Simulation summary

formula; space group; system; method; remark; result
Li7In2; P-3m1; -; r2SCAN; -; heat of formation -0.26 eV/atom
Ti (10-11)/monolayer MoSe2; -; -; r2SCAN+rVV10; the sheet didn't stay whole; "unrelaxed interfacial cleavage energy 2.75 J/m²; out-of-plane spacing between the 2D layer and the electrode 1.83 Å; WF of the contact 4.13 eV; change in vacuum level upon adsorption of the 2D material 0.535 eV"
intermetallic TiPd4Au4; I4/mmm; -; r2SCAN; -; "Drude plasma frequency 4.54 eV; Fermi velocity v_F (rms) 7.11 ×10⁵ m/s; ρ_0 × λ 18.3 ×10⁻¹⁶ Ω m²; ω_p,min 4.36 eV; maximum Drude plasma frequency 4.87 eV; ρ × λ (best axis) 16.5 ×10⁻¹⁶ Ω m²"
Cd4TeSe3; Pmm2; -; r2SCAN+rVV10; -; "average phonon frequency of the Cd atoms 98 cm^-1; average phonon frequency of the Te atoms 111 cm^-1; average phonon frequency of the Se atoms 146 cm^-1"
YRhP; P213; -; r2SCAN; -; "average volume of yttrium atoms by Bader partitioning 15.6 Å^3; average volume of rhodium atoms by Bader partitioning 22.4 Å^3; average volume of phosphorus atoms by Bader partitioning 19.0 Å^3"
intermetallic TaNbRu5Co; P4/mmm; Pt dopant on a Co site, 1 in every 4 substituted; r2SCAN; -; near-Fermi-level density of states (DOS, window half-width ≈ 0.4 eV) 1.020 states/eV per atom
BeCdSiO4; I-4; -; PBEsol; -; "m_h* (harmonic average over directions) 1.922 m_e; Hill-averaged shear modulus G_H 53.11 GPa; E_Hill 138.1 GPa; C11 207.9 GPa; C12 101.9 GPa"
intermetallic Y2Ni2Au; P4/mbm; -; r2SCAN; -; "unscreened Drude plasma frequency ħω_p 4.19 eV; minimum unscreened plasma energy over polarizations 4.02 eV; energy of the lowest-lying plasmon 11.17 eV; quasi-static Q_LSPR (−ε_1/ε_2) at 633 nm 0.27; solar absorptance at zero transmittance 38 %; T_vis of a 10 nm film 25 %"
Ag2VSe4; P-42m; -; r2SCAN+rVV10; -; "second-order elastic constant C11 58.9 GPa; second-order elastic constant C12 9.4 GPa; second-order elastic constant C13 11.5 GPa; second-order elastic constant C33 29.0 GPa; second-order elastic constant C44 3.1 GPa; second-order elastic constant C66 2.1 GPa"
Sc3Pd5Zn; P63/mcm; -; r2SCAN; -; "mean Bader charge on scandium atoms 1.65 e; mean Bader charge on palladium atoms -1.01 e; mean Bader charge on zinc atoms 0.10 e"
Cu2NiTeO6; I212121; -; r2SCAN+U; -; net magnetization 0.10 μB per atom
tetragonal Mg2TiO4; -; electron transport; HSE06 + SOC; -; "maximum PF/τ at 300 K 8.2 ×10¹⁰ W/(m K² s); maximum PF/τ at 600 K 15 ×10¹⁰ W/(m K² s)"
Ba5V3O12F (10-11); P63/m; top layer half a layer of O, then Ba, half a layer of O and O; r2SCAN; -; surface energy σ 0.58 J/m²
Sr2Bi2O2Te3; C2/m; -; r2SCAN; -; "crystal density 6.49 g/cc; E_hull (compound itself excluded from the hull) -39 meV atom⁻¹; crystal binding energy relative to isolated atoms 3.82 eV/atom"
Pb4GeSe2Te3; R3m; -; PBEsol; without LO-TO splitting; ω_max(Γ) 150 cm^-1
P42/nmc HgI2(001) on C2/m GaTe(20-1); -; -; r2SCAN+rVV10; -; "ideal work of separation (W_sep) 0.16 J/m²; shortest nearest-neighbour distance across the interface 3.69 Å; interface dipole 0.03 eV"